Simulation summary

r2SCAN predicts that the Hᵢ defect in Ni₄LuAs [Cmmm] has a binding energy (BE) of one additional H atom of 0.17 eV, an effective volume of one added hydrogen atom of 2.8 Å³ and a net spin moment change of the simulation cell after inserting one hydrogen atom of 0.00 μB.